DFT results

Formula & Space group & Functional & Result \\
\hline
GaNbS$_2$ & P$\bar{6}$m2, #187 & r2SCAN meta-GGA & energy above the convex hull 137 meV atom⁻¹; cohesive energy (E$_{coh}$) 4.70 eV/atom; DOS at the Fermi level 0.33 per eV per atom; unrenormalised electronic heat capacity coefficient 3.08 mJ/(mol K²); mass density 4.79 g/cm^3 \\
SrAg$_2$Au$_3$ & P6/mmm, #191 & r2SCAN meta-GGA & energy above the convex hull 44 meV atom⁻¹; cohesive energy (E$_{coh}$) 3.36 eV/atom; DOS at the Fermi level 0.34 per eV per atom; unrenormalised electronic heat capacity coefficient 4.86 mJ/(mol K²); mass density 11.61 g/cm^3; formation energy per atom including spin-orbit coupling -0.395 eV/atom \\
ScMnRhPd & F$\bar{4}$3m, #216 & r2SCAN meta-GGA & energy above the convex hull 53 meV atom⁻¹; cohesive energy (E$_{coh}$) 4.96 eV/atom; DOS at the Fermi level 0.39 per eV per atom; unrenormalised electronic heat capacity coefficient 3.72 mJ/(mol K²); mass density 8.15 g/cm^3 \\
TcBe$_{22}$ & Fd$\bar{3}$m, #227 & r2SCAN meta-GGA & energy above the convex hull 3 meV atom⁻¹; cohesive energy (E$_{coh}$) 3.98 eV/atom; DOS at the Fermi level 0.14 per eV per atom; unrenormalised electronic heat capacity coefficient 7.8 mJ/(mol K²); mass density 2.60 g/cm^3 \\
Pb2La4I3 & P-3m1 & r²SCAN+rVV10 & energy above the convex hull 14 meV atom⁻¹; cohesive energy (E$_{coh}$) 4.31 eV/atom; DOS at the Fermi level 0.28 per eV per atom; unrenormalised electronic heat capacity coefficient 6.03 mJ/(mol K²); mass density 6.51 g/cm^3; formation energy per atom including spin-orbit coupling -1.272 eV/atom \\
Ca2Ag4InSn3 & P-4m2 & r2SCAN meta-GGA & energy above the convex hull 56 meV atom⁻¹; cohesive energy (E$_{coh}$) 3.08 eV/atom; DOS at the Fermi level 0.42 per eV per atom; unrenormalised electronic heat capacity coefficient 10.0 mJ/(mol K²); mass density 6.77 g/cm^3; formation energy per atom including spin-orbit coupling -0.301 eV/atom \\
CaAgZn$_2$Ga$_2$ & P$\bar{3}$m1, #164 & r2SCAN meta-GGA & energy above the convex hull 89 meV atom⁻¹; cohesive energy (E$_{coh}$) 2.52 eV/atom; DOS at the Fermi level 0.32 per eV per atom; unrenormalised electronic heat capacity coefficient 4.50 mJ/(mol K²); mass density 6.14 g/cm^3 \\
Zr$_5$Co$_4$Pt & P4/mmm, #123 & r2SCAN meta-GGA & energy above the convex hull 45 meV atom⁻¹; cohesive energy (E$_{coh}$) 5.75 eV/atom; DOS at the Fermi level 0.75 per eV per atom; unrenormalised electronic heat capacity coefficient 17.8 mJ/(mol K²); mass density 8.66 g/cm^3; formation energy per atom including spin-orbit coupling -0.448 eV/atom \\
Pd$_2$AuBi$_2$ & P4/mbm, #127 & r2SCAN meta-GGA & energy above the convex hull 92 meV atom⁻¹; cohesive energy (E$_{coh}$) 3.38 eV/atom; DOS at the Fermi level 0.33 per eV per atom; unrenormalised electronic heat capacity coefficient 3.85 mJ/(mol K²); mass density 13.07 g/cm^3; formation energy per atom including spin-orbit coupling -0.076 eV/atom \\
Mg$_3$Zr$_{12}$Zn & P4/mmm, #123 & r2SCAN meta-GGA & energy above the convex hull 55 meV atom⁻¹; cohesive energy (E$_{coh}$) 4.67 eV/atom; DOS at the Fermi level 0.90 per eV per atom; unrenormalised electronic heat capacity coefficient 33.9 mJ/(mol K²); mass density 5.82 g/cm^3 \\
Mo$_3$CrB$_4$ & Imm2, #44 & r2SCAN meta-GGA & energy above the convex hull 12 meV atom⁻¹; cohesive energy (E$_{coh}$) 6.13 eV/atom; DOS at the Fermi level 0.32 per eV per atom; unrenormalised electronic heat capacity coefficient 6.08 mJ/(mol K²); mass density 8.02 g/cm^3 \\
CaGaSn$_2$ & P4/mmm, #123 & r2SCAN meta-GGA & energy above the convex hull 114 meV atom⁻¹; cohesive energy (E$_{coh}$) 3.19 eV/atom; DOS at the Fermi level 0.41 per eV per atom; unrenormalised electronic heat capacity coefficient 3.84 mJ/(mol K²); mass density 5.87 g/cm^3; formation energy per atom including spin-orbit coupling -0.332 eV/atom \\
Sc$_2$Cu$_3$Ag & P4mm, #99 & r2SCAN meta-GGA & energy above the convex hull 19 meV atom⁻¹; cohesive energy (E$_{coh}$) 4.01 eV/atom; DOS at the Fermi level 0.35 per eV per atom; unrenormalised electronic heat capacity coefficient 4.98 mJ/(mol K²); mass density 6.81 g/cm^3 \\
Hf$_2$RhCu & P4/mmm, #123 & r2SCAN meta-GGA & energy above the convex hull 61 meV atom⁻¹; cohesive energy (E$_{coh}$) 6.02 eV/atom; DOS at the Fermi level 0.74 per eV per atom; unrenormalised electronic heat capacity coefficient 7.00 mJ/(mol K²); mass density 12.78 g/cm^3; formation energy per atom including spin-orbit coupling -0.508 eV/atom \\
FrAu & Cmcm, #63 & r2SCAN meta-GGA & energy above the convex hull 0.0 meV atom⁻¹; DOS at the Fermi level 0.014 per eV per atom; unrenormalised electronic heat capacity coefficient 0.06 mJ/(mol K²); mass density 8.40 g/cm^3; formation energy per atom including spin-orbit coupling -0.288 eV/atom \\
Y$_2$Mg$_3$Cu & R$\bar{3}$m, #166 & r2SCAN meta-GGA & energy above the convex hull 80 meV atom⁻¹; cohesive energy (E$_{coh}$) 2.95 eV/atom; DOS at the Fermi level 0.62 per eV per atom; unrenormalised electronic heat capacity coefficient 8.70 mJ/(mol K²); mass density 3.74 g/cm^3 \\